Simulation summary

crystal & space group & method & result \\
\hline
La$_{11}$Mn$_{3}$C$_{18}$ & R$\bar{3}$ & DFT (r2SCAN) & elastic constant (C15) 0.8 GPa \\
Sc$_{5}$PSe$_{5}$ & C2/m & DFT (r2SCAN) & elastic constant (C11) 148 GPa; elastic constant (C12) 30.3 GPa; elastic constant (C13) 42.4 GPa; elastic constant (C22) 188 GPa; elastic constant (C23) 29.6 GPa; elastic constant (C33) 152 GPa \\
Fe$_{2}$V$_{2}$O$_{7}$ & C2/m & r2SCAN+U & elastic constant (C44) 35.2 GPa; elastic constant (C55) 46.3 GPa; elastic constant (C66) 40.5 GPa; elastic constant (C15) 6.6 GPa; elastic constant (C25) 10.2 GPa; elastic constant (C35) -7.9 GPa \\
CrRuAs & P$\bar{6}$2m & DFT (r2SCAN) & elastic constant (C11) 306 GPa; elastic constant (C12) 123 GPa; elastic constant (C13) 120 GPa; elastic constant (C33) 249 GPa; elastic constant (C44) 85.4 GPa \\
Sr$_{3}$MgPdO$_{6}$ & R$\bar{3}$c & DFT (r2SCAN) & elastic constant (C11) 210 GPa; elastic constant (C12) 77.7 GPa; elastic constant (C13) 58.9 GPa; elastic constant (C33) 255 GPa; elastic constant (C44) 61.2 GPa; elastic constant (C14) 6.7 GPa \\
TaNb2W2Mo4 & C2/m & DFT (r2SCAN) & elastic constant (C44) 100 GPa; elastic constant (C55) 139 GPa; elastic constant (C66) 74.8 GPa; elastic constant (C15) 0.1 GPa; elastic constant (C25) 0.7 GPa; elastic constant (C35) 0.2 GPa \\
FeIn(BO$_{3}$)$_{2}$ & R$\bar{3}$ & r2SCAN+U & elastic constant (C11) 371 GPa; elastic constant (C12) 146 GPa; elastic constant (C13) 118 GPa; elastic constant (C33) 222 GPa; elastic constant (C44) 79.1 GPa; elastic constant (C14) 23.8 GPa \\
Sr$_{2}$NiIrGe$_{2}$ & Ibam & r2SCAN+rVV10 & elastic constant (C11) 124 GPa; elastic constant (C12) 21.7 GPa; elastic constant (C13) 17.7 GPa; elastic constant (C22) 25.1 GPa; elastic constant (C23) 19.8 GPa; elastic constant (C33) 117 GPa \\